Computed values

Na3LuF6 (space group Cm) / r2SCAN+rVV10 / enthalpy of formation -3.5 eV/atom
B1 H4 Na2 (space group P21/m) / r²SCAN / net magnetization 0.0 μB/atom
Pd1 S2 Zr1 (space group P3m1) / r2SCAN+rVV10 / V/N 19 Å3/atom
BaZnPH (space group P4/nmm) / DD-r2SCANH with spin-orbit coupling / calculated bandgap energy 1.4 eV